La₃AsS₆ in Cmc2₁ was studied in r2SCAN+rVV10 and r2SCAN, where its largest longitudinal component of the piezoelectric stress tensor in any direction equals 0.69 C/m2, its longitudinal piezoelectric d constant maximised over direction equals 12.0 pC/N, its max. shear d coefficient equals 11.8 pC/N, its hydrostatic charge coefficient d_h (absolute value) equals 7.0 pC/N, its piezoelectric voltage constant g_33 maximized over crystal orientation equals 95.8 mV m/N and its highest thickness coupling coefficient k_t² equals 5.6 %. Within r2SCAN+U, Ba₂CuMgMn₂F₁₄ in P1̄ is found to have a density-of-states mass of conduction electrons of 8.7 m₀, a conduction band effective density of states N_c at 300 K of 6.5e+20 cm^-3, an energy offset of the next same-spin conduction band of 0.00 eV, a spin splitting between the conduction band edges of 2.05 eV, a hole effective mass m_p* of 21 m₀ and a m_h* (DOS) of 7.9 m₀. Sr_Zr in c-zirconium(IV) nitride (1/12 substitution) was studied in DFT (r2SCAN), where its cell parameter a equals 6.833 Å, its average nearest-neighbor distance at the 8-coordinate dopant site equals 2.514 Å and its relative change in volume per atom equals 2.519 %. In experiments on unstrained ZnSiP2 (I-42d), the electron mass is 0.11 m_e (300 K, Hall effect). Within DFT-PBEsol, chalcopyrite-type zinc silicon phosphide (+0.8% (001) biaxial strain) is found to have a conduction-band effective mass of 0.35 m₀.